Calculated properties

Within r²SCAN, PtRhFeMo (space group I-4m2) is found to have an electrons per atom (filled shells, Mo 4d) of 5.2, a band centre from the Fermi level (filled shells, Mo 4d) of -3.15 eV, an electrons per atom (filled shells, Fe 3d) of 6.5, a band centre from the Fermi level (filled shells, Fe 3d) of -3.25 eV, an electrons per atom (filled shells, Rh 4d) of 8.3 and a band centre from the Fermi level (filled shells, Rh 4d) of -3.18 eV.

Within r²SCAN, La3Au2Zn (space group P4/mmm) is found to have an electrons per atom (filled shells, La 5d) of 2.3, a band centre from the Fermi level (filled shells, La 5d) of -2.06 eV, an electrons per atom (filled shells, La 4f) of 0.2, a band centre from the Fermi level (filled shells, La 4f) of -1.66 eV, an electrons per atom (filled shells, Au 5d) of 9.6 and a band centre from the Fermi level (filled shells, Au 5d) of -4.83 eV.

Within r²SCAN+rVV10, SbPF₆ (space group Pm) is found to have an electrons per atom (filled shells, Sb 5s) of 1.6, a band centre from the valence band top (filled shells, Sb 5s) of -5.03 eV, an electrons per atom (filled shells, Sb 5p) of 1.2, a band centre from the valence band top (filled shells, Sb 5p) of -3.57 eV, an electrons per atom (filled shells, P 3p) of 1.4 and a band centre from the valence band top (filled shells, P 3p) of -3.91 eV.

PtY₄Se₃ (space group I4/mmm) was studied in r²SCAN, where its electrons per atom (filled shells, Y 4d) equals 2.1, its band centre from the Fermi level (filled shells, Y 4d) equals -3.12 eV, its electrons per atom (filled shells, Pt 5d) equals 9.0, its band centre from the Fermi level (filled shells, Pt 5d) equals -3.40 eV, its electrons per atom (filled shells, Se 4p) equals 4.6 and its band centre from the Fermi level (filled shells, Se 4p) equals -4.71 eV.

C₁₆H₁₈Cl₂N₄ (space group P-1) was studied in r²SCAN+rVV10, where its electrons per atom (filled shells, Cl 3p) equals 5.1 and its band centre from the valence band top (filled shells, Cl 3p) equals -3.33 eV.

Mn₂Tm (space group P6₃/mmc) was studied in r²SCAN, where its electrons per atom (filled shells, Tm 5d) equals 2.4, its band centre from the Fermi level (filled shells, Tm 5d) equals -1.74 eV, its electrons per atom (filled shells, Mn 3d) equals 5.5 and its band centre from the Fermi level (filled shells, Mn 3d) equals -3.22 eV.

Within r²SCAN, Ga₃Pd₄La₂Sb (space group P-4m2) is found to have an electrons per atom (filled shells, Ga 4s) of 1.2, a band centre from the Fermi level (filled shells, Ga 4s) of -6.56 eV, an electrons per atom (filled shells, Ga 4p) of 2.1, a band centre from the Fermi level (filled shells, Ga 4p) of -2.73 eV, an electrons per atom (filled shells, Sb 5s) of 1.5 and a band centre from the Fermi level (filled shells, Sb 5s) of -10.07 eV.

C₁₀H₆N₂S₂ (space group C2/c) was studied in r²SCAN+rVV10, where its electrons per atom (filled shells, S 3p) equals 3.9 and its band centre from the valence band top (filled shells, S 3p) equals -3.25 eV.

Within r²SCAN+rVV10, PbSiH₂F₈ (space group C2/m) is found to have an electrons per atom (filled shells, Pb 6s) of 1.9, a band centre from the valence band top (filled shells, Pb 6s) of -4.13 eV, an electrons per atom (filled shells, Pb 6p) of 0.6, a band centre from the valence band top (filled shells, Pb 6p) of -3.23 eV, an electrons per atom (filled shells, Si 3p) of 0.6 and a band centre from the valence band top (filled shells, Si 3p) of -4.41 eV.

ThAsO₄Cl (space group C2/m) was studied in r²SCAN, where its electrons per atom (filled shells, As 4p) equals 1.1, its band centre from the valence band top (filled shells, As 4p) equals -4.99 eV, its electrons per atom (filled shells, O 2p) equals 4.8, its band centre from the valence band top (filled shells, O 2p) equals -2.61 eV, its electrons per atom (filled shells, Cl 3p) equals 5.4 and its band centre from the valence band top (filled shells, Cl 3p) equals -0.97 eV.

Within r²SCAN, BiSc₆As₂Te₃ (space group C2/m) is found to have an electrons per atom (filled shells, Te 5p) of 4.7 and a band centre from the Fermi level (filled shells, Te 5p) of -4.03 eV.

phosphammite (N₂H₉PO₄) was studied in r²SCAN+rVV10, where its electrons per atom (filled shells, O 2p) equals 5.1 and its band centre from the valence band top (filled shells, O 2p) equals -2.29 eV.

Within r²SCAN+rVV10, C₁₁H₁₁N₃O₆S (space group Cc) is found to have an electrons per atom (filled shells, N 2p) of 3.0, a band centre from the valence band top (filled shells, N 2p) of -6.73 eV, an electrons per atom (filled shells, S 3p) of 1.5 and a band centre from the valence band top (filled shells, S 3p) of -6.93 eV.

Within r²SCAN, AlGaSc (space group Pnma) is found to have an electrons per atom (filled shells, Al 3p) of 2.2 and a band centre from the Fermi level (filled shells, Al 3p) of -3.72 eV.

GaVMn₂ (space group P4/mmm) was studied in r²SCAN, where its electrons per atom (filled shells, Mn 3d) equals 5.7, its band centre from the Fermi level (filled shells, Mn 3d) equals -2.88 eV, its electrons per atom (filled shells, V 3d) equals 3.9, its band centre from the Fermi level (filled shells, V 3d) equals -2.20 eV, its electrons per atom (filled shells, Ga 4s) equals 1.2 and its band centre from the Fermi level (filled shells, Ga 4s) equals -7.56 eV.

Ti5MnFe4 (space group P4/mmm) was studied in r²SCAN, where its electrons per atom (filled shells, Ti 3d) equals 2.9, its band centre from the Fermi level (filled shells, Ti 3d) equals -2.17 eV, its electrons per atom (filled shells, Mn 3d) equals 6.0, its band centre from the Fermi level (filled shells, Mn 3d) equals -1.61 eV, its electrons per atom (filled shells, Fe 3d) equals 7.0 and its band centre from the Fermi level (filled shells, Fe 3d) equals -1.87 eV.